We ran rigid-ion Morse (force field) on ZnAl2O4 (space group Cmcm) and found that its volume of the conventional unit cell is 235.6 Å³ and its number of formula units Z is 4.
When TiCoNi2Al2 (space group Amm2) is calculated with PET-OMat-S (machine-learned potential), the volume of the conventional unit cell is 150.8 Å³, the number of formula units Z is 2 and the volume per atom is 12.57 Å³.
When ZrPd2Au (space group Fmmm) is calculated with PBEsol, the volume of the conventional unit cell is 261.2 Å³ and the number of atoms in the cell is 16.
We ran GFN1-xTB (tight binding) on W2S3Se (space group P3m1) and found that its volume of the conventional unit cell is 104.6 Å³ and its number of atoms in the cell is 6.